Simulation summary

Within r²SCAN, Pb3SnO6 (R-3) (-1% uniaxial strain along [11-20]) is found to have a lowest optical phonon at the zone centre (negative if imaginary) of 53.15 cm⁻¹, a mean electronic relative permittivity of 6.424 and a long-wavelength refractive index (mean over directions) of 2.534.
CrSeTe (P3m1) was studied in r2SCAN+rVV10, where its lowest optical phonon at the zone centre (negative if imaginary) equals 112.8 cm⁻¹.